compound	symmetry	method	remark	result
arsenic(III) sulfide (As2S3)	C2/m	HSE06+SOC	-	intrinsic electron or hole concentration at 900 K 4.1e+16 cm⁻³
Sn4Te3Se	Cmmm	r2SCAN+SOC	The undoped crystal's own electrons and holes change the coefficient by 10 μV/K or more up to 10¹⁹ per cm³ at 300 K, up to 10¹⁹ at 600 K and up to 10²⁰ at 900 K, and the second set's often at heavier doping and lower temperature too. Those values, of which some even have their sign reversed, hang on the overlap, and on giving electrons and holes the same relaxation time. r2SCAN can close a real gap. HSE06 gives these bands no gap	intrinsic electron or hole concentration at 300 K 4.4e+18 cm⁻³; intrinsic electron or hole concentration at 600 K 1.3e+19 cm⁻³; intrinsic electron or hole concentration at 900 K 3.3e+19 cm⁻³
Sn4TeS3	Pm	HSE06+SOC	-	intrinsic electron or hole concentration at 600 K 9.1e+16 cm⁻³; intrinsic electron or hole concentration at 900 K 1.4e+18 cm⁻³
platinum tetrafluoride (PtF4)	Fdd2	r2SCAN+SOC	The undoped crystal's own electrons and holes change the coefficient by 10 μV/K or more up to 10¹⁸ per cm³ at 900 K, and the second set's often at heavier doping and lower temperature too. Those values hang on the gap, and on giving electrons and holes the same relaxation time. r2SCAN usually makes a gap too narrow. HSE06 gives these bands a gap of 3.33 eV; The holes are so heavy that they may hop rather than move in bands, which the calculation assumes	intrinsic electron or hole concentration at 900 K 7.7e+16 cm⁻³
Ni3Ti-type TiPt3	-	HSE06+SOC	-	intrinsic electron or hole concentration at 300 K 1.9e+20 cm⁻³; intrinsic electron or hole concentration at 600 K 2.7e+20 cm⁻³; intrinsic electron or hole concentration at 900 K 4.4e+20 cm⁻³
NaCl-type holmium mononitride	-	r2SCAN+SOC	The undoped crystal's own electrons and holes change the coefficient by 10 μV/K or more up to 10¹⁹ per cm³ at 600 K and up to 10²⁰ at 900 K, and the second set's often at heavier doping and lower temperature too. Those values, of which some even have their sign reversed, hang on the gap, and on giving electrons and holes the same relaxation time. r2SCAN usually makes a gap too narrow. In the DFT code and without spin-orbit coupling, HSE06 gives these bands a gap of 0.89 eV	intrinsic electron or hole concentration at 300 K 8e+15 cm⁻³; intrinsic electron or hole concentration at 600 K 1e+18 cm⁻³; intrinsic electron or hole concentration at 900 K 7.3e+18 cm⁻³
ZrTi2Ni4Sb4	I-42m	HSE06+SOC	-	intrinsic electron or hole concentration at 600 K 3.5e+16 cm⁻³; intrinsic electron or hole concentration at 900 K 1.4e+18 cm⁻³
CuGa2AsS2	I-4m2	r2SCAN+SOC	The undoped crystal's own electrons and holes change the coefficient by 10 μV/K or more up to 10¹⁹ per cm³ at 600 K and up to 10¹⁹ at 900 K, and the second set's often at heavier doping and lower temperature too. Those values, of which some even have their sign reversed, hang on the gap, and on giving electrons and holes the same relaxation time. r2SCAN usually makes a gap too narrow. HSE06 gives these bands a gap of 1.14 eV	intrinsic electron or hole concentration at 300 K 3.1e+15 cm⁻³; intrinsic electron or hole concentration at 600 K 5.1e+17 cm⁻³; intrinsic electron or hole concentration at 900 K 3.9e+18 cm⁻³